Crystal & Symmetry & Theory & Spin magnetization μ₀M [T] & lab value \\
\hline
Sc$_{2}$Co & #139 & r2SCAN with spin–orbit coupling & 0.20 & - \\
Co2NiPdAl4 & R-3m & r2SCAN with spin–orbit coupling & 0.30 & - \\
CrMnRuSn & #216 & r2SCAN with spin–orbit coupling & 0.20 & - \\
Co$_{2}$Ni$_{3}$ & #43 & r2SCAN with spin–orbit coupling & 1.30 & Ni0.6Co0.4 (alloy, fcc, Fm-3m): saturation magnetisation = 1.16 T \\
FeNiPt & Cm & r2SCAN with spin–orbit coupling & 1.29 & - \\
BaMnGe$_{2}$Cl$_{8}$ & #2 & r2SCAN with spin–orbit coupling & 0.18 & - \\
MnCo$_{3}$Si$_{4}$ & #146 & r2SCAN with spin–orbit coupling & 0.27 & - \\
MnCo8 & I4/mmm & r2SCAN with spin–orbit coupling & 2.10 & - \\
Co$_{2}$Ni$_{4}$Cu & #166 & r2SCAN with spin–orbit coupling & 1.02 & - \\
NiPt$_{3}$ & #47 & r2SCAN with spin–orbit coupling & 0.43 & - \\
tau-Co$_{23}$B$_{6}$ & - & r2SCAN with spin–orbit coupling & 1.48 & - \\
Ni$_{2}$Pd$_{4}$Zn & #12 & r2SCAN with spin–orbit coupling & 0.28 & - \\
Rb$_{3}$VF$_{6}$ & #12 & r2SCAN with spin–orbit coupling & 0.13 & - \\
Ba$_{4}$CdRu$_{3}$O$_{12}$ & #12 & r2SCAN with spin–orbit coupling & 0.08 & - \\
ScZr2Fe9 & R-3m & r2SCAN with spin–orbit coupling & 1.24 & - \\
Sc$_{2}$Co$_{2}$Ni$_{15}$ & #166 & r2SCAN with spin–orbit coupling & 0.59 & - \\